Y₅Cu₂Ag intermetallic in #140 by r²SCAN → energy above hull 40 meV/atom, cohesive energy 4.07 eV/atom, states at Fermi level 0.96 per eV per atom, unenhanced Sommerfeld coefficient 18.08 mJ/(mol K²), density 5.67 g/cm³
SmAuAs2 in Pnma by r²SCAN (remark: 4f levels left out) → energy above hull 56 meV/atom, states at Fermi level 0.11 per eV per atom, unenhanced Sommerfeld coefficient 1.04 mJ/(mol K²), density 9.66 g/cm³, formation energy with spin-orbit coupling -0.864 eV/atom
manganese ruthenium selenide Mn₂RuSe₄ in #12 by r²SCAN → energy above hull 135 meV/atom, cohesive energy 3.89 eV/atom, states at Fermi level 0.33 per eV per atom, unenhanced Sommerfeld coefficient 5.39 mJ/(mol K²), density 6.46 g/cm³
MnNi2Au in I4/mmm by r²SCAN → energy above hull 102 meV/atom, cohesive energy 4.10 eV/atom, states at Fermi level 0.55 per eV per atom, unenhanced Sommerfeld coefficient 5.20 mJ/(mol K²), density 11.75 g/cm³, formation energy with spin-orbit coupling -0.131 eV/atom